Computed values

Sr incorporated on the Hf sublattice paired with Sr incorporated on the Hf sublattice in ordered Hf$_{0.5}$Zr$_{0.5}$O$_{2}$ in Pc, #7 (ordered alloy phase) was studied in HSE06 (remark: Sr_Hf–Sr_Hf(-4) can rearrange into a lower defect), where its metastable ε(3-/4-) − E$_{v}$ equals 1.51 eV and its metastable E$_{c}$ − ε(3-/4-) equals 4.07 eV.

Within HSE06, B incorporated on the Mg sublattice paired with Al incorporated on the Mg sublattice in cubic MgO (magnesium oxide) in Fm$\bar{3}$m, #225 (remark: Al_Mg–B_Mg(-1) has rearranged away from the named sites; Al_Mg–B_Mg can rearrange into a lower defect) is found to have a metastable acceptor ionization energy (0/-) of 5.75 eV, a metastable E$_{c}$ − ε(0/-) of 0.79 eV, a metastable ε(-/2-) − E$_{v}$ of 6.35 eV and a metastable E$_{c}$ − ε(-/2-) of 0.19 eV.

Within HSE06, O incorporated on the As sublattice paired with O incorporated on the As sublattice in zinc-blende aluminum arsenide is found to have a metastable ε(2+/+) − E$_{v}$ of 0.70 eV and a metastable E$_{c}$ − ε(2+/+) of 1.39 eV.

Within HSE06, Ge incorporated on the Si sublattice paired with C incorporated on the N sublattice in β-silicon nitride (remark: some electrons of C_N–Ge_Si(-3) may be the host's own) is found to have a metastable ε(2-/3-) − E$_{v}$ of 4.48 eV and a metastable E$_{c}$ − ε(2-/3-) of 1.30 eV.